| Formula | Symmetry | Functional | Remark | Result |
|---|---|---|---|---|
| monoclinic Ca3CeTh2P6 | C2/m, No. 12 | r2SCAN+rVV10 | - | unit cell volume 603.4 Å³; number of formula units Z 2 |
| monoclinic LiGe3AsTe5 | Cm, No. 8 | optB86b-vdW | - | volume of the unit cell (20 atoms) 527.6 Å³ |
| orthorhombic VNiAs | Pnma, No. 62 | DFT (PBEsol) | - | volume of the unit cell (12 atoms) 151.0 Å³; volume per atom 12.58 Å³ |
| orthorhombic Ca4RhIn3 | Pmm2, No. 25 | DFT (PBEsol) | doubtful: it relaxed to a cell whose proportions differ from the given one's by over 8% | unit cell volume 218.1 Å³; number of formula units Z 1 |
| hexagonal CsHf2Te3 | P-6m2, No. 187 | r2SCAN meta-GGA | - | cell volume (6 atoms) 195.6 Å³ |
| hexagonal SbB2As3 | P-6m2, No. 187 | optB88-vdW | - | unit cell volume (12 atoms) 270.8 Å³ |
| tetragonal LiSr2NS | P4/mmm, No. 123 | DFT (PBEsol) | - | unit cell volume 101.1 Å³; number of atoms in the cell 5 |
| ScLuO3 | P-6m2 | DFT (PBEsol) | - | cell volume V 78.58 Å³; number of formula units Z 1 |
| tetragonal Hf2ZrC3 | I4/mmm, No. 139 | optB88-vdW | - | conventional cell volume (12 atoms) 153.0 Å³; volume per atom 12.75 Å³ |
| orthorhombic Pb4SnSeTe3S | Imm2, No. 44 | DFT (PBE) | - | unit-cell volume (20 atoms) 643.1 Å³ |
| AgZr2Sn | I4/mmm | HSE06 hybrid DFT | - | unit cell volume 166.3 Å³; number of atoms in the cell 8; volume per atom 20.79 Å³ |
| body-centered tetragonal In | - | DFT (PBE) | - | volume of the unit cell (2 atoms) 55.03 Å³ |
| zinc blende CdSe | - | bond-order (force field) | - | volume of the unit cell 220.8 Å³; number of formula units Z 4; volume per atom 27.60 Å³ |
| monoclinic TiSi3O8 | C2/m, No. 12 | r2SCAN meta-GGA | - | unit cell volume (24 atoms) 202.0 Å³; volume per atom 8.416 Å³ |
| In2GaAs3 | P3m1 | r2SCAN meta-GGA | - | unit-cell volume (Z = 1) 159.6 Å³ |
| monoclinic C3H9BrSn | P21/m, No. 11 | r2SCAN+D3(BJ) | - | unit cell volume (Z = 2) 340.5 Å³ |